Simulation summary

Ca3Co2Ge7 (Cmmm)
functional: r2SCAN
width of the hyperbolic region: 0.00 eV
mean imaginary part of the interband dielectric function from 800 to 2500 nm: 39

Fe9PdPt2 (No. 123)
functional: EAM (force field)
incompressibility: 150 GPa

F7SnTa (No. 11)
functional: r2SCAN shifted to the HSE06 gap
refractive index extrapolated to infinite wavelength: 1.71
high-frequency relative permittivity: 2.92
RI at 589 nm: 1.74
Δn(λ → ∞): 0.017
Δn at 589 nm: 0.018
constringence: 38

Hf2TiSiC4 (P3m1)
functional: PBEsol
E_form: -0.1 eV per atom